Crystal  Space group  Case  Method  Remark  Result
Hf₂NbPd₉  P4/mmm, No. 123  -  DFT (r2SCAN)  -  volume 15.7 Å³/atom
Y₂Ni₂In(001) slab  Cmmm, No. 65  terminated by half a layer of Y, with Ni₂In beneath  DFT (r2SCAN)  -  work function 3.09 eV
CaTbCuSe₃  Cmcm, No. 63  -  DFT (r2SCAN)  4f levels left out  energy above hull 0.0 meV/atom; density 5.92 g/cm³
Y₆Mn₂Ga  Immm, No. 71  -  DFT (r2SCAN)  -  electrons per atom (filled shells, Ga 4p) 2.6; band centre from the Fermi level (filled shells, Ga 4p) -1.62 eV
LaNi2SnN  Cmcm  -  DFT (r2SCAN)  -  quadrupole coupling size (Ni) 5.76 MHz; highest NQR line (Ni) 3.16 MHz; field gradient Vzz (Sn) -4.14 ×10²¹ V/m²; field gradient's asymmetry (Sn) 0.92; field gradient Vzz (N) 2.82 ×10²¹ V/m²; field gradient's asymmetry (N) 0.01
bismuth indate  R3c, No. 161  -  DFT (LDA)  -  mean electronic relative permittivity 6.008; long-wavelength refractive index (mean over directions) 2.451; birefringence (extraordinary less ordinary index) -0.103
Pd₄Al  P2₁3, No. 198  -  DFT (r2SCAN)  -  nearest neighbours (Pd–Al) 2.50 Å
Li₂Sr₄Cd₃P₆  Cmcm, No. 63  -  r2SCAN shifted to the HSE06 gap  -  calculated onset above band gap 0.37 eV; onset of direct absorption at 10 per μm 2.39 eV; direct absorption at 589 nm 6.1 per μm; efficiency of an ideal solar cell 0.5 μm thick by direct absorption 22.0 %